Computed values

r2SCAN gives Y2Pt3Si [P6/mmm, hexagonal] a total magnetic moment per atom of 0.00 μB per atom. r2SCAN gives Li5CoN2 [P6/mmm, hexagonal] a total magnetic moment per atom of 0.00 μB per atom. r2SCAN+rVV10 gives rhombohedral Cr2S3 (remark: the magnetic order is undecided) a total magnetic moment per atom of 0.00 μB per atom. r2SCAN predicts that SrCaSi2N4 [I-4, tetragonal] has a total magnetic moment per atom of 0.00 μB per atom. PBE predicts that Na8OF3 [R-3m, rhombohedral] has a total magnetic moment per atom of 0.00 μB per atom. PBEsol gives PbZn2S2 [P3m1, trigonal] a total magnetic moment per atom of 0.00 μB per atom. PBEsol gives TlPbSe2 [P4/mmm, tetragonal] a total magnetic moment per atom of 0.00 μB per atom. r2SCAN predicts that Sr2Th2Cu4Si [P-3m1, trigonal] has a total magnetic moment per atom of 0.00 μB per atom.